Simulation summary

rhombohedral PtSeS (space group #166) | r2SCAN+rVV10 shifted to the HSE06 gap | ordinary-ray index of refraction at a wavelength of 589 nm 4.66 | RI at 589 nm (along c) 3.86
trigonal Cu2Mg2Ba3P4 (space group #164) | r2SCAN shifted to the HSE06 gap | ordinary-ray index of refraction at a wavelength of 589 nm 4.04 | RI at 589 nm (along c) 3.43
tetragonal Cr2BiNaO8 (space group #119) | r2SCAN shifted to the HSE06 gap | ordinary-ray index of refraction at a wavelength of 589 nm 2.25 | RI at 589 nm (along c) 2.51
monoclinic vanadium trifluoride (VF3) (space group #15) | r2SCAN+U shifted to the HSE06 gap | refractive index at 589 nm nearly normal to the bc plane 1.66 | refractive index n_b at 589 nm 1.68 | refractive index (589 nm, 7° from c) 1.72 [experiment: VF3 (R-3c): refractive index 1.536 (at 589 nm, in the basal plane)]
rhombohedral RbInSe2O8 (space group #148) | r2SCAN shifted to the HSE06 gap | ordinary-ray index of refraction at a wavelength of 589 nm 1.70 | RI at 589 nm (along c) 1.71